SiP2O7 in P63/m / r²SCAN / shear modulus 74 GPa / Young's modulus 177 GPa
hexagonal Ir6MoTi in P-6m2 / r²SCAN / shear modulus 201 GPa / Young's modulus 505 GPa / Poisson ratio 0.25 / density 18.8 g/cm³ / hydrostatic bulk modulus 342 GPa / universal anisotropy index 0.09
Sr8PtBi5 in I-4 / r²SCAN+rVV10 / shear modulus 14 GPa / Young's modulus 36 GPa
rhombohedral Ta2Ba3O8 in R-3m / r²SCAN / shear modulus 27.7 GPa / Young's modulus 74.0 GPa / Poisson ratio 0.34 / density 6.59 g/cm³ / hydrostatic bulk modulus 70.5 GPa / universal anisotropy index 0.66